Computed values

Re$_7$B$_3$ (P6$_3$mc) / DFT (PBE) / magnetic moment 0.00 μB/formula unit
Co$_2$IrPd$_2$ (I4/mmm) / r2SCAN meta-GGA / net moment 5.78 μB/formula unit
LiAg2Sb (Cmcm) / r2SCAN meta-GGA / net magnetic moment 0.00 μB/formula unit
Sc3Ti2Si3 (P63/mcm) / r2SCAN meta-GGA (remark: the magnetic order is undecided) / magnetic moment per formula unit 2.10 μB
Ca$_3$Mn$_2$O$_8$ (R-3m) / HSE06 hybrid DFT (remark: other calculations of this phase find no net moment) / total spin moment per formula unit 4.00 μB
Os$_7$B$_3$ (P6$_3$mc) / r2SCAN meta-GGA / total spin moment per formula unit 0.00 μB
Zr$_5$Sn$_2$Si (I4/mcm) / r2SCAN meta-GGA / total spin moment 0.00 μB per formula unit
Ca2CrOsO6 (R-3) / r2SCAN meta-GGA / net magnetic moment per f.u. 0.00 μ_B
YCuNiS$_4$ (Pnma) / r2SCAN+rVV10 / total spin moment 0.00 μB/formula unit
MnPtPdNi (Pmmm) / DFT (PBEsol) / net magnetic moment 4.55 μB per formula unit
Pt$_2$PdMn$_3$ (P3m1) / DFT (PBEsol) (remark: not the ground state) / net moment 9.65 μB/formula unit
Fe$_2$As$_2$O$_7$ (C2/m) / PBEsol+U (remark: another spin order may be lower) / total magnetic moment 8.00 μB per formula unit
Sr$_5$Ga$_6$O$_{14}$ (Cmc2$_1$) / r2SCAN meta-GGA / total magnetic moment per formula unit 0.00 μB
Hf$_5$TaC$_6$ (C2/m) / r2SCAN meta-GGA / magnetic moment per formula unit 0.00 μB
LaPdP (P6$_3$/mmc) / r2SCAN meta-GGA / total magnetic moment 0.00 μB per formula unit
CsCdAuS$_2$ (Cmme) / r2SCANh / net magnetic moment 0.00 μB per formula unit